When NaSr2CeS4 (P2/m) is calculated with r²SCAN+rVV10, the energy above hull is 30 meV/atom, the cohesive energy is 4.96 eV/atom and the density is 3.76 g/cm³.

We ran r2SCAN on Ba4CaH10 (R-3m) and found that its energy above hull is 66 meV/atom, its cohesive energy is 2.82 eV/atom and its density is 3.40 g/cm³.

We ran r²SCAN+rVV10 on Ba3P2O2S6 (P-3m1) and found that its energy above hull is 42 meV/atom, its cohesive energy is 4.82 eV/atom and its density is 3.69 g/cm³.

We ran r2SCAN on Ba(OH)Br (Pnma) and found that its energy above hull is 0.0 meV/atom, its cohesive energy is 4.35 eV/atom and its density is 4.43 g/cm³.

When Rb2NpTaS6 (R-3m) is calculated with r²SCAN+rVV10, the energy above hull is 117 meV/atom, the cohesive energy is 4.72 eV/atom, the density is 4.90 g/cm³ and the formation energy with spin-orbit coupling is -1.389 eV/atom.

When Rb4Bi3SbSe8 (R-3m) is calculated with r²SCAN+rVV10, the energy above hull is 12 meV/atom, the cohesive energy is 3.09 eV/atom, the density is 5.71 g/cm³ and the formation energy with spin-orbit coupling is -0.820 eV/atom.

When Rb2Mo(IO3)6 (R-3) is calculated with r2SCAN, the energy above hull is 57 meV/atom, the cohesive energy is 3.18 eV/atom, the density is 4.97 g/cm³ and the formation energy with spin-orbit coupling is -0.730 eV/atom.

We ran r2SCAN on GaAl3O6 (R-3) and found that its energy above hull is 13 meV/atom, its cohesive energy is 6.06 eV/atom and its density is 4.66 g/cm³.

When Na2CaNpF8 (I-4m2) is calculated with r2SCAN, the energy above hull is 0.0 meV/atom, the cohesive energy is 5.08 eV/atom, the density is 4.89 g/cm³ and the formation energy with spin-orbit coupling is -3.772 eV/atom.

When KLuFeS3 (Cm) is calculated with r2SCAN, the energy above hull is 17 meV/atom, the cohesive energy is 4.71 eV/atom and the density is 4.13 g/cm³.

We ran r²SCAN+U on RbZnMoF6 (Imma) and found that its energy above hull is 5 meV/atom and its density is 4.00 g/cm³.

When LiTl2InF6 (Fm-3m) is calculated with r2SCAN, the energy above hull is 0.0 meV/atom, the cohesive energy is 3.90 eV/atom, the density is 7.24 g/cm³ and the formation energy with spin-orbit coupling is -2.520 eV/atom.

When CaMnOSe (Cmc21) is calculated with r2SCAN, the energy above hull is 0.0 meV/atom, the cohesive energy is 4.79 eV/atom and the density is 4.04 g/cm³.

We ran r²SCAN+U on LiCdMoF6 (P-31c) and found that its energy above hull is 3 meV/atom and its density is 4.74 g/cm³.

When La2ONBr (C2/m) is calculated with r2SCAN, the energy above hull is 21 meV/atom, the cohesive energy is 5.95 eV/atom and the density is 5.58 g/cm³.

When C10H10N4 (P-1) is calculated with r²SCAN+rVV10, the energy above hull is 209 meV/atom, the cohesive energy is 4.98 eV/atom and the density is 1.45 g/cm³.

When Bi3Al5O12 (Ia-3d) is calculated with r2SCAN, the energy above hull is 59 meV/atom, the cohesive energy is 5.46 eV/atom, the density is 6.86 g/cm³ and the formation energy with spin-orbit coupling is -2.437 eV/atom.

We ran r²SCAN+U+rVV10 on Cs2CuCdCl6 (I4/mmm) and found that its energy above hull is 17 meV/atom and its density is 4.05 g/cm³.

We ran r²SCAN+rVV10 on guanine (P21/c) and found that its energy above hull is 152 meV/atom, its cohesive energy is 4.99 eV/atom and its density is 1.72 g/cm³.

When CsH2I (Pmmn) is calculated with r²SCAN+rVV10, the energy above hull is 28 meV/atom, the cohesive energy is 2.60 eV/atom, the density is 3.61 g/cm³ and the formation energy with spin-orbit coupling is -0.868 eV/atom.

We ran r²SCAN+rVV10 on TlBr2 (Pnna) and found that its energy above hull is 1 meV/atom, its cohesive energy is 2.49 eV/atom, its density is 5.73 g/cm³ and its formation energy with spin-orbit coupling is -0.678 eV/atom.

When SrRuO4 (I41/amd) is calculated with r2SCAN, the energy above hull is 28 meV/atom, the cohesive energy is 5.02 eV/atom and the density is 4.21 g/cm³.

We ran r2SCAN on yttrium monoaluminate (Pnma) and found that its energy above hull is 0.0 meV/atom, its cohesive energy is 6.88 eV/atom and its density is 5.35 g/cm³. As measured, it has a density of 5.37 g/cm³ (perovskite, single crystal).

When LiTl2MnF6 (I4/mmm) is calculated with r²SCAN+U, the energy above hull is 10 meV/atom, the density is 6.87 g/cm³ and the formation energy with spin-orbit coupling is -2.514 eV/atom.